* KHf3Te6 [C2/m]: r2SCAN crystal density 6.02 g/cm³, decomposition energy (negative if stable) -11 meV atom⁻¹, cohesive energy 4.43 eV per atom, D(EF) 0.35 per eV per atom
* Y4Ir2Zn [R-3m]: r2SCAN color coordinate L* 70, CIELAB a* (+ red, − green) 4, yellowness (b*) 5, chroma C* 6
* MgCd2ZnS2O2 [Pm, monoclinic]: PBEsol E_f -1.20 eV per atom
* Ba5Nb2O10 [Cmc21]: r2SCAN+U ΔSCF, scaled to measurement predicted lowest Ce³⁺ 4f → 5d excitation energy 2.48 eV
* EuCl3·6H2O [P2/c, monoclinic]: r2SCAN+rVV10 ΔE_hull 0.0 meV atom⁻¹, cohesive energy 3.67 eV per atom, crystal density 2.51 g/cm³; vs experimental value: density = 2.418 g/cm³ (Berman torsion balance)
* silver isocyanate (AgOCN) [P21/m, monoclinic], n-type conduction: HSE06+SOC (PF/τ)_max (300 K) 10 ×10¹⁰ W/(m K² s), (PF/τ)_max (600 K) 31 ×10¹⁰ W/(m K² s), (PF/τ)_max (900 K) 55 ×10¹⁰ W/(m K² s)
* TaMnP [Pnma]: r2SCAN modulus of rigidity 125 GPa, elastic modulus 311 GPa, Poisson's ratio 0.24, crystal density 11.2 g/cm³, B 199 GPa, Ranganathan–Ostoja-Starzewski anisotropy index 0.40
* GdxY1−xVO3 (x = 0.25) [Pnma, orthorhombic], statistically disordered mixed crystal: r2SCAN+U mean absolute spin magnetic moment within Gd atomic spheres 6.83 μB, mean absolute spin magnetic moment within V atomic spheres 1.52 μB